ThSi2 [I41/amd] / LDA / unit cell volume (Z = 4) 237.5 Å³
NaPaF₅ [C2/c] / r2SCAN / unit cell volume 493.1 Å³ / number of formula units Z 4 / volume per atom 17.61 Å³
Al₂HfO₅ [Cmcm] / PBE / unit cell volume 363.8 Å³ / number of atoms in the cell 32 / volume per atom 11.37 Å³
LiCa₄B₃N₆ [Im3̄m] / SevenNet-0 (machine-learned potential) / unit cell volume 370.3 Å³ / number of formula units Z 2 / volume per atom 13.23 Å³
Mg2Sn2Se3Te [Cm] / PET-OMAD-S (machine-learned potential) / unit cell volume (16 atoms) 394.4 Å³
Rb2Pb2PaS6 [C2/m] / r2SCAN+rVV10 / unit cell volume (Z = 2) 674.5 Å³
Fe₇Pd₉ [I4/mmm] / PBEsol (remark: not the ground state) / unit cell volume (Z = 2) 429.5 Å³
CAl₄Cl₆O [R3m] / SevenNet-0+D3(BJ) (machine-learned potential) / unit cell volume (hexagonal axes) 913.8 Å³ / number of atoms in the cell 36 / volume per atom 25.38 Å³
PtFeNi₆ [Fm3̄m] / PBEsol / unit cell volume 357.9 Å³ / number of formula units Z 4 / volume per atom 11.18 Å³
CsZnBAsPO₈ [P1] / LDA / unit cell volume (26 atoms) 367.2 Å³
Ta₂Ni₉Be [P3̄m1] / PBEsol / unit cell volume (Z = 1) 134.8 Å³
Cu₃Al [I4/mmm] / OFR2 / unit cell volume (8 atoms) 95.47 Å³
Cs₂NaIF₆ [P1̄] / r2SCAN / unit cell volume 204.1 Å³ / number of atoms in the cell 10
La₃Au₂Ag₃ [P6̄2m] / PBEsol / unit cell volume (8 atoms) 195.8 Å³ / volume per atom 24.47 Å³
PdAl₂ [Fm3̄m] / optPBE-vdW / unit cell volume (12 atoms) 211.4 Å³
Mg₄In₂O₆(O₂) [P2₁/c] / r2SCAN / unit cell volume 589.1 Å³ / number of atoms in the cell 56